First-principles data

We ran r²SCAN on tetragonal Hf$_{2}$Zr$_{4}$Ru$_{5}$Pt$_{2}$ (No. 83) and found that its ΔH$_{f}$ is -0.76 eV per atom.
We ran DFT-LDA on Ru3GeSi2 (P4/mmm) (remark: doubtful: it includes the strain energy of another functional's geometry) and found that its ΔH$_{f}$ is -0.54 eV per atom.
When hexagonal Sc$_{2}$Ni$_{3}$Ge (No. 194) is calculated with GGA-PBEsol, the ΔH$_{f}$ is -0.70 eV per atom.
When cubic MgHfRuRh (No. 216) is calculated with AM05, the ΔH$_{f}$ is -0.57 eV per atom.
We ran r²SCAN on cubic Cd$_{6}$PdO$_{8}$ (No. 225) and found that its ΔH$_{f}$ is -1.13 eV per atom.
We ran HSE on monoclinic Ag$_{2}$Sb$_{2}$MnSe$_{6}$ (No. 15) (remark: doubtful: it includes the strain energy of another functional's geometry) and found that its ΔH$_{f}$ is -0.30 eV per atom.
We ran rev-vdW-DF2 on 1T-HfSe2 (P-3m1) and found that its ΔH$_{f}$ is -1.35 eV per atom.
When a chemically disordered alloy of SrHf$_{0.25}$Ru$_{0.75}$O$_{3}$ (No. 140) is calculated with r²SCAN (remark: The cell didn't keep the structure that is given, since the atoms of one kind of site moved 0.23 Å together, so its values are those of a distorted form), the ΔH$_{f}$ is -2.45 eV per atom.